Computed values

| Compound | Symmetry | Case | Functional | Remark | Result |
|---|---|---|---|---|---|
| Sn3Na2Br8 | C2/m | - | r²SCAN+SOC | - | valence-band spin-splitting energy 0.00 meV; k-linear spin-splitting coefficient of the valence band 0.00 eV Å; energy separation of the spin-split conduction bands 0.00 meV; conduction-band spin-splitting coefficient α 0.00 eV Å |
| VHgAsO6 | P312 | - | r2SCAN meta-GGA | - | energy spacing of the two uppermost valence bands 0.60 eV |
| CaB4S7 | Pmn21 | N on S's site, site 4b at 0.24 0.84 0.51 | HSE06 hybrid DFT | further charges may be stable | (+1/0) charge transition level above the VBM 0.02 eV; (+1/0) charge transition level below the CBM 3.75 eV; (0/-1) charge transition level above the VBM 0.36 eV; (0/-1) charge transition level below the CBM 3.41 eV |
| ScTlS2 | P63/mmc | - | r2SCAN meta-GGA | - | lowest zone-center optical phonon frequency (negative if imaginary) 33.47 cm-1; lattice thermal conductivity (κxx + κyy + κzz)/3 at room temperature 2.218 W m-1 K-1; in-plane (⊥ c) lattice thermal conductivity at room temperature 2.839 W m-1 K-1; lattice thermal conductivity parallel to c (300 K) 0.975 W m-1 K-1; average κL at room temperature (isotopically pure) 2.224 W m-1 K-1 |
| zircon-type ScVO4 | I41/amd | V vacancy | r²SCAN with HSE06 band edges | further charges may be stable | (+3/+2) charge transition level above the VBM 0.78 eV; (+3/+2) charge transition level below the CBM 3.39 eV; (+2/+1) charge transition level above the VBM 1.83 eV; (+2/+1) charge transition level below the CBM 2.34 eV; (+1/-1) charge transition level above the VBM 2.47 eV; (+1/-1) charge transition level below the CBM 1.69 eV |
| PuCuAg2O6 | C2/m | - | r²SCAN+U | - | μ_0M_s 0.089 T; spin polarization P at the Fermi energy 89 % |
| MgCdTe2 | P-4m2 | Mg vacancy, in the growth that favours it most | r²SCAN+rVV10 with HSE06 band edges | further charges may be stable | defect formation energy of the +3 charge state for EF at the valence band edge 1.61 eV; defect formation energy of the +2 charge state for EF at the valence band edge 1.50 eV; defect formation energy of the 0 charge state for EF at the valence band edge 2.24 eV; defect formation energy of the -1 charge state for EF at the valence band edge 2.58 eV; defect formation energy of the -2 charge state for EF at the valence band edge 3.75 eV |
| manganous oxide | P63/mmc | - | r²SCAN+U | - | net magnetic moment per magnetic atom with unconstrained spin directions 0.00 μB |